monoclinic Al4CdO7 (space group #15) | PBEsol | cell volume V (48 atoms) 587.6 Å³
tetragonal GeSc3 (space group #82) | r2SCAN | cell volume V (32 atoms) 703.4 Å³
L12 Pt3Zr (space group #221) | WC | cell volume V (Z = 1) 64.29 Å³ | volume per atom 16.07 Å³
trigonal Al4C4Zr (space group #164) | r2SCAN | cell volume V 212.6 Å³ | number of atoms in the cell 18
hexagonal AsNaZn (space group #187) | PBEsol | cell volume V (3 atoms) 67.36 Å³
B12PbSn (space group P4/mmm) | PET-MAD-S 1.6 (machine-learned potential) | cell volume V (14 atoms) 145.0 Å³
Cd3GaN (space group Pm-3m) | LAK | cell volume V 103.0 Å³ | number of atoms in the cell 5 | volume per atom 20.60 Å³
rhombohedral CoMnO3 (space group #146) | SOGGA | cell volume V (hexagonal axes, Z = 6) 257.1 Å³
monoclinic Mn(HCO3)2 (manganous bicarbonate) (space group #14) | r²SCAN+U+rVV10 | cell volume V 211.9 Å³ | number of atoms in the cell 22
rhombohedral Cl6SrTh (space group #148) | r2SCAN | cell volume V (hexagonal axes) 786.7 Å³ | number of atoms in the cell 24 | volume per atom 32.78 Å³
monoclinic Li4N4SnTi (space group #12) | r2SCAN | cell volume V 187.8 Å³ | number of atoms in the cell 20 | volume per atom 9.391 Å³
orthorhombic F2OPbSn (space group #59) | PBEsol | cell volume V (20 atoms) 354.1 Å³ | volume per atom 17.70 Å³
AuAgGa2 (space group Cmcm) | PET-OMat-S (machine-learned potential) | cell volume V 292.6 Å³ | number of atoms in the cell 16
cubic AuLuSn (space group #216) | PBEsol | cell volume V 282.0 Å³ | number of formula units Z 4
Ti3InN (space group Pm-3m) | r2SCAN | cell volume V 73.45 Å³ | number of formula units Z 1
Mg3TiIr4 (space group P4/mmm) | BEEF-vdW | cell volume V 121.2 Å³ | number of formula units Z 1 | volume per atom 15.15 Å³
cubic Co4CuSc (space group #216) | r2SCAN | cell volume V (Z = 4) 304.3 Å³
orthorhombic Cd8S2Se3Te3 (space group #25) | SevenNet-l3i5 (machine-learned potential) | cell volume V 432.8 Å³ | number of formula units Z 1
trigonal Al5InN6 (space group #156) | MACE-MPA-0 (machine-learned potential) | cell volume V 137.3 Å³ | number of formula units Z 1
L12 Co3Ti | r2SCAN (remark: doubtful) | cell volume V (4 atoms) 46.17 Å³ | volume per atom 11.54 Å³
BaNi2Ge2O8 (space group P-1) | r²SCAN+U | cell volume V 169.0 Å³ | number of atoms in the cell 13 | volume per atom 13.00 Å³
triclinic Cl6I6Pt3Rb2Ti (space group #2) | r2SCAN | cell volume V (18 atoms) 593.5 Å³
trigonal GeO6PbTe (space group #149) | r2SCAN | cell volume V 123.6 Å³ | number of atoms in the cell 9
NbSe3 (space group P21/m) | B3LYP (remark: it relaxed far from the starting structure) | cell volume V (Z = 6) 792.5 Å³
cubic HfLiRhSn (space group #216) | r2SCAN | cell volume V (Z = 4) 264.4 Å³
monoclinic AsHSr (space group #11) | LAK | cell volume V (Z = 2) 138.8 Å³
triclinic BLi3O8P2 (space group #2) | r2SCAN | cell volume V 278.9 Å³ | number of atoms in the cell 28
NaSbBr4 (space group C2) | r²SCAN+rVV10 | cell volume V 380.2 Å³ | number of atoms in the cell 12 | volume per atom 31.68 Å³
rhombohedral CoFePt2 (space group #166) | PET-OMat-S (machine-learned potential) | cell volume V (hexagonal axes, Z = 3) 165.9 Å³ | volume per atom 13.82 Å³
orthorhombic PtRuZnZr (space group #47) | HSE06 | cell volume V (4 atoms) 62.17 Å³
cubic BeMg3Te4 (space group #215) | MACE-MPA-0 (machine-learned potential) | cell volume V 248.4 Å³ | number of atoms in the cell 8
rhombohedral CaMgMnO8Ti3 (space group #160) | r2SCAN | cell volume V (hexagonal axes) 487.2 Å³ | number of formula units Z 3 | volume per atom 11.60 Å³